Calculated properties

compound	symmetry	method	permittivity at 633 nm (ε1)	permittivity at 633 nm (ε2)
Al3MgPt	#62	r2SCAN	-8.3	27
Ag3Y2	#139	r2SCAN	-3.2	12
HfTiNbPt	P4mm	r2SCAN	-8.8	25
BaCu6P4	#139	r2SCAN	-4.7	1.7
SmMgGa	P-62m	r2SCAN	-1.7	28
FeSiTi	#38	r2SCAN	3.4	24
Ag2Cl8SnY	#10	r²SCAN+rVV10	3.0	0.44
Au3Ge4InLa2	#115	r2SCAN	-0.25	22